First-principles data

Within r²SCAN, Cr6Rh5Pt [Immm] is found to have an electronic density of states at the Fermi level N(E$_F$) of 1.00 per eV per atom.